* TaNbCu2Al2 (Amm2, orthorhombic), neutral antisite Al on the Cu sublattice (AlCu) (site 2 of 3), 36-atom cell: r2SCAN mean outward NN displacement Δr around the defect 0.076 Å, largest displacement magnitude among host-lattice atoms 0.121 Å